DFT results

Task: estimate the TM result for tetragonal ScSnTe (P4/nmm, #129) (+1% (001) biaxial strain).
Answer: cell volume per atom 24.7 Å³ per atom

Task: estimate the r2SCAN+U+rVV10 result for Mn2IBr3 (P-3m1).
Answer: electron eff. mass (ab plane) 1.3 mₑ

Task: estimate the RPBE result for the (0001) facet of rhombohedral Li2Sm2Zn15 (R-3m, #166) (remark: relaxed again to a volume 8% larger than its try's).
Answer: E_ads(N) from RPBE -0.62 eV

Task: estimate the r2SCAN+rVV10 result for Sc2Se3 (111) [Fddd] covered by Cs (110) [Im-3m].
Answer: minimum atom–atom distance between film and substrate 3.32 Å and interfacial dipole -2.96 eV

Task: estimate the r2SCAN result for La4O4SeS2 (Amm2) (at 600 K).
Answer: median group velocity v_g of the heat carriers in the most thermally resistive direction 1.9 km/s and median relaxation time of heat-carrying phonons along the lowest-κ direction 12 ps

Q: What does r2SCAN give for monoclinic Sr3Ga4Al7 (C2/m, #12)?
A: The density of electronic states at ε_F is 0.28 per eV per atom.

Q: What does HSE06+SOC give for holes in tetragonal Ga2Se5 (I4/m, #87)?
A: The S at carrier concentration 1e+18 cm⁻³ and T = 300 K is 663 μV/K, the S at carrier concentration 1e+19 cm⁻³ and T = 300 K is 465 μV/K, the S at carrier concentration 1e+20 cm⁻³ and T = 300 K is 271 μV/K and the S at carrier concentration 1e+21 cm⁻³ and T = 300 K is 92 μV/K.

Task: estimate the r2SCAN result for cubic Sr2Ru2O7 (Fd-3m, #227).
Answer: small-sphere absorption in water over the 400–700 nm range 19 μm²/μm³ and small-sphere absorption in water over the 700–1350 nm range 4.0 μm²/μm³

Q: What does r2SCAN+rVV10 give for orthorhombic RbDy2CuSe4 (Cmcm, #63)?
A: The number of electrons in occupied 4p states per Rb atom is 6.0, the barycentre of the filled part of the Rb 4p band referenced to the valence band edge E_v is -10.80 eV, the number of electrons in occupied 5d states per Dy atom is 1.9, the number of electrons in occupied 3d states per Cu atom is 9.8, the barycentre of the filled part of the Cu 3d band referenced to the valence band edge E_v is -1.89 eV and the number of electrons in occupied 4p states per Se atom is 4.8.

Task: estimate the r2SCAN result for trigonal SrB12H12 (P31c, #159) (remark: signs depend on the cell's orientation).
Answer: piezoelectric charge constant (d11) 6.8 pC/N, piezoelectric charge constant (d15) 5.0 pC/N, piezoelectric charge constant (d31) 1.2 pC/N and piezoelectric charge constant (d33) -1.9 pC/N

Q: What does HSE06 give for trigonal NaTlNpBr6 (P-31c, #163)?
A: The calculated energy band gap is 2.27 eV.

Q: What does r2SCAN give for the (100) facet of tetragonal CsRbH2Cl4 (I422, #97) (film thickness 14.3 Å)?
A: The conduction band minimum below the vacuum level is 1.19 eV.